Computed values

compound & symmetry & functional & result \\
\hline
Pb2CdSnS4 & R3m & DFT (PBEsol) & unit cell volume (hexagonal axes, Z = 3) 567.2 Å³ \\
B6 Ba1 F2 O24 Si3 Y6 & P3m1 & DFT (r2SCAN) & unit cell volume 459.9 Å³; number of formula units Z 1 \\
cubic Laves phase NbCo$_{2}$ & - & DFT (PBE) & unit cell volume (Z = 8) 303.2 Å³ \\
Li3NbSe4 & P-43m & DFT (r2SCAN) & unit cell volume 246.4 Å³; number of formula units Z 1 \\
Al3 Hf1 Ir4 & P4/mmm & DFT (r2SCAN) & unit cell volume 116.1 Å³; number of atoms in the cell 8; volume per atom 14.51 Å³ \\
Cd1 Mn1 Te2 & Cm & CHGNet 0.3.0 (machine-learned potential) & unit cell volume (8 atoms) 273.6 Å³ \\
Co1 In2 Pd1 Ti2 Zn2 & P$\bar{4}$m2 & PET-OMat-S (machine-learned potential) & unit cell volume (8 atoms) 127.8 Å³; volume per atom 15.98 Å³ \\
Hf1 O6 Pb2 Ru1 & I4/m & DFT (PBEsol) & unit cell volume 257.1 Å³; number of formula units Z 2; volume per atom 12.86 Å³ \\
Cd3MgS3Se & P4/mmm & DFT (r2SCAN) & unit cell volume 163.8 Å³; number of formula units Z 1 \\
Sb3 Te2 & R$\bar{3}$m & hybrid DFT (HSE06) & unit cell volume (hexagonal axes) 469.1 Å³; number of formula units Z 3 \\
Rb2AgRhCl6 & Fm-3m & HSEsol & unit cell volume (Z = 4) 984.4 Å³; volume per atom 24.61 Å³ \\
Au3 Ga4 Sr1 & P4/mmm & DFT (r2SCAN) & unit cell volume 165.2 Å³; number of formula units Z 1 \\